First-principles data

## BeZn3TeS3 in Imm2, Cm order with 42% unlike pairs
DFT-HSE06 results
median of the optical transition energies: 6.849 eV

## rhombohedral Ge3NO4F3 in #146
r2SCAN+rVV10 results
median of the optical transition energies: 7.334 eV